{"compound": "F-43m CdS(100) on Fm-3m CaS(100), fit 2", "method": "r²SCAN+rVV10", "work of separation [J m-2]": 0.843, "shortest distance across the interface [Å]": 2.67, "interface dipole potential [eV]": 0.796}
{"compound": "GaZn4Pt3La2", "space_group": "P-4m2, tetragonal", "method": "r2SCAN", "bulk modulus K [GPa]": 108}
{"compound": "ZnAg7F12", "space_group": "R-3, rhombohedral", "method": "r2SCAN", "DOS at EF [per eV per atom]": 0.29}
{"compound": "Na5Ca2AlP4O16", "space_group": "Cc, monoclinic", "method": "r2SCAN", "elastic stiffness C46 [GPa]": 3.2}
{"compound": "PdK2Sb2", "space_group": "Cmcm, orthorhombic", "method": "r²SCAN + SOC", "spin-orbit-induced spin splitting in the valence band [meV]": 0.00, "spin-splitting parameter α of the valence band [eV Å]": 0.00, "spin splitting ΔCB [meV]": 0.00, "conduction-band spin-splitting coefficient α [eV Å]": 0.00}
{"compound": "NaF (100) covered by AgInO2 (01-12)", "method": "r²SCAN+rVV10 with HSE06 band edges", "VBO (film − the substrate) [eV]": 3.94, "CBO (film − the substrate) [eV]": -3.27}
{"compound": "CuTm2O4", "space_group": "Cmce, orthorhombic", "method": "r²SCAN+U", "volume [A^3/atom]": 12.0}
{"compound": "AlScN2", "space_group": "P-4m2, tetragonal", "system": "+1% biaxial strain in the (001) plane", "method": "PBEsol", "strain energy [meV atom⁻¹]": 1.236, "mean in-plane normal stress in the tension-positive convention [GPa]": 1.660}